Simulation summary

| Compound | Symmetry | System | Theory | Remark | Result |
|---|---|---|---|---|---|
| TiNbO₄ (100) | I4₁md | terminated by O over TiNbO₂, from the bulk band edges | r2SCAN+U | - | surface electron affinity 4.43 eV |
| DySc₂Ta₃N₆ | P6₃/mcm | - | r2SCAN meta-GGA | - | shear modulus 196 GPa; Young's modulus 478 GPa |
| Mg₂ZnO₃ | P4/nmm | - | DFT-LDA | - | calculated smallest direct gap 3.211 eV |
| Cd2Mg2STe3 | P3m1 | - | PET-OMAD-S (machine-learned potential) | - | volume 31.0 Å³ per atom |
| LaCuTeS | P2₁/c | - | r2SCAN meta-GGA | - | electron effective mass 0.47 electron masses |
| zinc blende GaSb | F-43m | migration of the ruthenium interstitial, neutral charge state, unpaired electrons: 2 | r2SCAN meta-GGA | The search reached its limit of time before it had tried every likely hop, so a lower path is likelier than usual | migration barrier (in all three dimensions) 0.77 eV |
| Ag₇PS₆ | P2₁3 | hole trapped by its own lattice distortion | r2SCAN meta-GGA | no self-trapped carrier was found | trapping energy 0.00 eV |
| Ti5CoSn3 | P63/mcm | - | r2SCAN meta-GGA | - | plasma frequency 2.56 eV; rms Fermi velocity 2.37 ×10⁵ m/s; resistivity times mean free path 19.0 ×10⁻¹⁶ Ω m²; lowest plasma frequency 1.87 eV; highest plasma frequency 3.57 eV; resistivity times mean free path along best axis 10.4 ×10⁻¹⁶ Ω m² |
| half-Heusler GdPdBi | - | - | r2SCAN+rVV10 | - | electron effective mass 0.51 electron masses |
| K₄CePu₃O₁₂ | P-1 | - | r2SCAN meta-GGA | - | electron mass (along [1−10]) 10 m_e; electron mass (along [110]) 23 m_e |
| Pt₁₂Zn₃Ge | P4/mmm | - | r2SCAN meta-GGA | - | wavelength (dip in reflectance) 750 nm; reflectance (dip in reflectance) 57 % |
| Mg₃₀MnFeO₃₂ | Pmmm | for T = 600 K | r2SCAN+U | - | cubic forces at classical thermal displacements percent of harmonic 17; four phonon percent of heat carrying phonons scattering 8 |
| NaReO₄ | I4₁/a | - | r2SCAN meta-GGA | - | shear modulus 16 GPa; Young's modulus 41 GPa |
| TiMoCo3Pt3 | P-4m2 | - | PBEsol+SOC | - | density of states within about 0.2 eV of the Fermi level 0.961 states/eV per atom; largest spin moment on one atom 1.344 μB; largest orbital moment on one atom, in size 0.086 μB |
| Cs₂PuCl₆ | Fm-3m | - | r2SCAN+rVV10 | - | electron density of states mass 12 m_e; effective density of conduction states at 300 K 9.8e+20 per cm³; distance to the next conduction band of its spin 0.00 eV; hole density of states mass 25 m_e; effective density of valence states at 300 K 3.2e+21 per cm³; distance to the next valence band of its spin 0.17 eV |
| AlB₄NP₄ | R3m | P = 10 GPa | r2SCAN meta-GGA | - | volume 11.1 Å³ per atom |